First-principles data

Calculations on La₂Rh₄InSn₃ (P-4m2) with r2SCAN meta-GGA yield a colour parameter L* of 76, an a* value of -1, a b* (CIELAB color) of 1 and a CIELAB chroma C* of 2. With r2SCAN meta-GGA, we obtain for Sr₂Pt₃AgSb₄ (P-4m2) a colour parameter L* of 68, an a* value of 10, a b* (CIELAB color) of 1 and a CIELAB chroma C* of 10. Calculations on YZn₃ (Pnma) with r2SCAN meta-GGA yield a colour parameter L* of 78, an a* value of 3, a b* (CIELAB color) of -1 and a CIELAB chroma C* of 3. With r2SCAN meta-GGA, we obtain for HfCo₃B₂ (P6/mmm) a colour parameter L* of 78, an a* value of 4, a b* (CIELAB color) of 0.00 and a CIELAB chroma C* of 4. Calculations on Sc₂Ni₉Cu (P4/mmm) with r2SCAN meta-GGA yield a colour parameter L* of 81, an a* value of 3, a b* (CIELAB color) of 2 and a CIELAB chroma C* of 3. Calculations on CaRh₄Sn₆ (I-42m) with r2SCAN meta-GGA yield a colour parameter L* of 77, an a* value of 0.00, a b* (CIELAB color) of -1 and a CIELAB chroma C* of 1. With r2SCAN meta-GGA, we obtain for Ba3SrAg4 (Pmm2) a colour parameter L* of 77, an a* value of -1, a b* (CIELAB color) of 5 and a CIELAB chroma C* of 5. Calculations on Zr₆MoPd (I4/mmm) with r2SCAN meta-GGA yield a colour parameter L* of 82, an a* value of 0.00, a b* (CIELAB color) of 2 and a CIELAB chroma C* of 2. Calculations on Ti₂CoRh (P4/mmm) with r2SCAN meta-GGA yield a colour parameter L* of 73, an a* value of 3, a b* (CIELAB color) of -6 and a CIELAB chroma C* of 6. Calculations on La₂NbIr₄Ge₃ (P-4m2) with r2SCAN meta-GGA yield a colour parameter L* of 73, an a* value of 0.00, a b* (CIELAB color) of -3 and a CIELAB chroma C* of 3. Calculations on Zr₃Be₂B₄ (C2/m) with r2SCAN meta-GGA yield a colour parameter L* of 68, an a* value of -1, a b* (CIELAB color) of -1 and a CIELAB chroma C* of 1. Calculations on ScTa2Ru (Immm) with r2SCAN meta-GGA yield a colour parameter L* of 80, an a* value of -1, a b* (CIELAB color) of 0.00 and a CIELAB chroma C* of 1. With r2SCAN meta-GGA, we obtain for BaPtGe (Pnma) a colour parameter L* of 72, an a* value of 3, a b* (CIELAB color) of 8 and a CIELAB chroma C* of 8. With r2SCAN meta-GGA, we obtain for YMg4Rh (Pmma) a colour parameter L* of 82, an a* value of 1, a b* (CIELAB color) of 5 and a CIELAB chroma C* of 6. With r2SCAN meta-GGA, we obtain for Ba3Ag11 (Immm) a colour parameter L* of 82, an a* value of 0.00, a b* (CIELAB color) of 2 and a CIELAB chroma C* of 2. With r2SCAN meta-GGA, we obtain for RhPtCuGa (F-43m) a colour parameter L* of 79, an a* value of 0.00, a b* (CIELAB color) of 6 and a CIELAB chroma C* of 6.